Task: estimate the r2SCAN result for orthorhombic Pd4SnB (Cmc21, No. 36).
Answer: density of states at the Fermi energy 0.36 per eV per atom

Q: What does r2SCAN give for BeGa2S4 (I-4)?
A: The conduction-band effective mass parallel to the ab plane is 0.40 m_0 and the electron effective mass along the c axis is 1.1 m_0.

Q: What does PBEsol give for NbRu2Ni (P4/mmm)?
A: The average volume per atom is 13.5 Å³ per atom.

Q: What does r2SCAN with HSE06 band edges give for a chlorine substitutional on oxygen (Cl_{O}) in tetragonal LaOF?
A: The full width at half maximum of the emission band at 300 K for hole capture at charge 0 is 0.59 eV.

Task: estimate the r2SCAN result for orthorhombic Mg3Hf2Zr2 (Cmmm, No. 65).
Answer: ΔH_f 0.05 eV per atom

Task: estimate the HSE06 + SOC result for CdTe/Cd0.375Mg0.625Te on CdTe(001).
Answer: conduction band lineup (Cd0.375Mg0.625Te measured from CdTe) 0.558 eV, valence band lineup (CdTe measured from Cd0.375Mg0.625Te) 0.394 eV, calculated energy gap of CdTe 1.266 eV and calculated energy gap of Cd0.375Mg0.625Te 2.219 eV

Task: estimate the r2SCAN + SOC result for orthorhombic Hg3CdS4 (Pmn21, No. 31).
Answer: spin splitting ΔE_VB 0.00 meV, α (VB spin splitting) 0.28 eV Å and spin-orbit-induced spin splitting in the conduction band 0.00 meV

Q: What does r2SCAN give for monoclinic RhPd2Pt6 (C2/m, No. 12)?
A: The small-sphere absorption in water over the 400–700 nm range is 11 μm²/μm³ and the small-sphere absorption in water over the 700–1350 nm range is 1.4 μm²/μm³.